When Ca2RuO4 (P2_1/c, No. 14) is calculated with r2SCAN, the absolute ratio of negative- to positive-Grüneisen mode contributions to thermal expansion at 300 K, calculated with r²SCAN is 38 %, the r2SCAN full-QHA average linear CTE at 300 K is 4.4 ppm/°C and the mean linear CTE mismatch with 11 × 10⁻⁶/K (300–1000 K, r2SCAN) is 4.69 ppm/°C.